| compound | symmetry | functional | Ta 5d PDOS at EF (states/eV/Ta atom) | C 2p PDOS at EF (states/eV/C atom) | Se 4p PDOS at EF (states/eV/Se atom) |
|---|---|---|---|---|---|
| Ta2CSe2 | No. 166 | r²SCAN+rVV10 | 0.27 | 0.056 | 0.12 |